Simulation summary

1. rhombohedral BAlSb2 in #160: PET-OMAD-S (machine-learned potential) S(298.15 K) 112.36 J/(mol K)
2. orthorhombic Al2ZnGeN4 in #31, element: Ge: a learned potential, harmonic, on a structure that the potential relaxed and DFT didn't edge ratio ν_high/ν_low of the lowest-lying vibrational band gap predicted by an ML potential (1 for a gapless spectrum) 1.06, zero-point vibrational energy (ZPVE) from a machine-learning interatomic potential 89.6 meV per atom, MLIP vibrational entropy S_vib at 298 K 104.0 J/(mol K), germanium phonon band centre from a machine-learned interatomic potential 292 1/cm, √⟨u²⟩ per Cartesian direction for Ge at T = 298 K (machine-learned force field) 0.051 Å
3. cubic Ni3Zr3Sb4 in #220, element: Sb: r2SCAN+rVV10, harmonic, at constant volume r2SCAN harmonic phonon heat capacity at 298 K 236 J/(mol K)
4. ScGaN2 in R-3m: DFT (PBEsol) S(298.15 K) 72.56 J/(mol K)